| compound | symmetry | system | method | remark | result |
|---|---|---|---|---|---|
| Cu2NiSiSe4 | No. 42 | - | r2SCAN meta-GGA | - | Cu 3d orbital occupancy per atom 9.7; barycentre of the filled part of the Cu 3d band referenced to the Fermi energy -2.23 eV; Ni 3d orbital occupancy per atom 8.6; barycentre of the filled part of the Ni 3d band referenced to the Fermi energy -2.75 eV; Si 3p orbital occupancy per atom 2.3; Se 4p orbital occupancy per atom 4.7 |
| Ca2BiVO6 | No. 36 | - | r2SCAN meta-GGA | - | formation energy -2.70 eV/atom |
| MnNiAu | No. 63 | - | r2SCAN meta-GGA | - | largest magnetic moment from the spin density integrated over an atomic sphere 3.91 μ_B |
| Ho3Cu4Sn4 | C2/m | - | r2SCAN meta-GGA | - | ρ_calc 9.13 g/cm3 |
| WCu2Ni | No. 47 | cell parameters taken from WPt2Ni | r2SCAN meta-GGA | - | density of states within about 0.2 eV of the Fermi energy 0.798 states/eV per atom; average electron speed at the Fermi level 2.995 10⁵ m/s; intraband plasma frequency ω_p (isotropic average) 4.635 eV; directionally averaged resistivity–mean free path product 10.09 10⁻¹⁶ Ω m² |
| Ca2SeS | No. 166 | temperature: 300 | r2SCAN meta-GGA | - | max. principal κ_L (300 K, BTE, r2SCAN) 9.98 W m⁻¹ K⁻¹; Tr(κ_L)/3 of the isotopically pure material at 300 K (BTE, r2SCAN functional) 10.44 W m⁻¹ K⁻¹; 4-phonon to total scattering rate ratio for heat-carrying modes (phonon BTE, r2SCAN, 300 K) 11.2 %; phonon mean free path at which the normalized cumulative κ_L reaches 0.5 (BTE with r2SCAN, T = 300 K) 27.1 nm; lattice thermal conductivity κ_a at 300 K from r2SCAN BTE calculations 9.98 W m⁻¹ K⁻¹; lattice thermal cond. κ_latt ∥ b (T = 300 K, r2SCAN, Boltzmann eq.) 9.98 W m⁻¹ K⁻¹ |
| Mo3Ge on ZnTe(001) | - | - | r2SCAN with HSE06 band edges | this method failed its lab check | electron injection barrier 1.08 eV; hole injection barrier 0.88 eV |
| Mn5SnO8 | No. 1 | - | HSE06 hybrid DFT | - | computed electronic band gap 1.12 eV |
| Na2Cu(AsO4)(CO3) | No. 11 | - | r2SCAN meta-GGA | - | magnitude of C_Q(As) 9.47 MHz; max. NQR freq. (As) 4.76 MHz |
| TlTbS2(10-110) slab | No. 166 | top layer S, then TlTb, from the bulk band edges | HSE06 hybrid DFT | 4f levels left out | valence band maximum below the vacuum level 4.92 eV |
| Cu4W5O17 | No. 2 | - | HSE06 hybrid DFT | - | formation energy -1.68 eV/atom |
| CuBr(110) (F-43m)/SnO2(100) (P4_2/mnm) interface | - | - | r2SCAN+rVV10 | - | separation work 0.439 J/m2; minimum atom–atom distance between film and substrate 1.94 Å; interface dipole -1.16 eV |